First-principles data

Crystal	Space group	Method	Result
CrRuIr2	Pmm2	r²SCAN	C11 589 GPa; C12 128 GPa; C13 168 GPa; C22 548 GPa; C23 154 GPa; C33 582 GPa
Ba2CdP2	Cmc21	r2SCAN+rVV10	B/G 1.72; v_l 3.95 km s⁻¹; shear wave velocity 2.26 km s⁻¹; average sound velocity 2.52 km s⁻¹; Debye temperature θ_D 240 K; κ_ph,min 0.49 W/(m·K)